Simulation summary

La2Be2O5 (space group C2/c); r2SCAN, harmonic; band-edge frequency ratio f_upper/f_lower of the first phononic bandgap calculated with r2SCAN (1 if no gap exists) 1; zero-point energy (r2SCAN) 75.8 meV per atom; r²SCAN-calculated S_vib at 298 K 164.7 J/(mol K)
CsRbPdP2 (space group Cmcm, orthorhombic), element: Rb; r2SCAN+rVV10, harmonic; band-edge frequency ratio f_upper/f_lower of the first phononic bandgap calculated with r2SCAN (1 if no gap exists) 1.44; zero-point energy (r2SCAN) 27.4 meV per atom; r²SCAN-calculated S_vib at 298 K 208.5 J/(mol K); r2SCAN Rb-projected mean phonon frequency ⟨ω⟩ 68 cm⁻¹; r²SCAN average force constant of rubidium 26 N/m; RMS displacement of Rb along one axis at 0 K (r2SCAN) 0.0571 Å
aluminum(III) oxide (Al2O3) (space group Cmc2_1, orthorhombic); r2SCAN, harmonic; band-edge frequency ratio f_upper/f_lower of the first phononic bandgap calculated with r2SCAN (1 if no gap exists) 1; zero-point energy (r2SCAN) 91.6 meV per atom; r²SCAN-calculated S_vib at 298 K 58.0 J/(mol K) [expt.: Al2O3 (corundum, R-3c): standard entropy 12.18 cal/(mol K) (298 K)]
MgIrGe (space group Pnma), element: Ge; r2SCAN, harmonic; band-edge frequency ratio f_upper/f_lower of the first phononic bandgap calculated with r2SCAN (1 if no gap exists) 1; zero-point energy (r2SCAN) 32.9 meV per atom; r²SCAN-calculated S_vib at 298 K 98.1 J/(mol K); r2SCAN Ge-projected mean phonon frequency ⟨ω⟩ 200 cm⁻¹; r²SCAN average force constant of germanium 193 N/m; RMS displacement of Ge along one axis at 0 K (r2SCAN) 0.0385 Å
SrHgSeS (space group Cm, monoclinic), element: Sr; r2SCAN, harmonic; band-edge frequency ratio f_upper/f_lower of the first phononic bandgap calculated with r2SCAN (1 if no gap exists) 1.06; zero-point energy (r2SCAN) 24.0 meV per atom; r²SCAN-calculated S_vib at 298 K 176.0 J/(mol K); isochoric heat capacity at 298 K from r2SCAN harmonic lattice dynamics 95.2 J/(mol K); r2SCAN Sr-projected mean phonon frequency ⟨ω⟩ 110 cm⁻¹
Ra2AgO3 (space group C2/m, monoclinic); r2SCAN, harmonic; band-edge frequency ratio f_upper/f_lower of the first phononic bandgap calculated with r2SCAN (1 if no gap exists) 1; zero-point energy (r2SCAN) 36.8 meV per atom; r²SCAN-calculated S_vib at 298 K 202.8 J/(mol K)